Task: estimate the G0W0@r²SCAN result for LaTlS₂ [R-3m, no. 166] (start: r²SCAN).
Answer: least direct gap by G0W0 from r2SCAN 3.47 eV and excess of the least direct gap over the band gap by G0W0 from r2SCAN 0.53 eV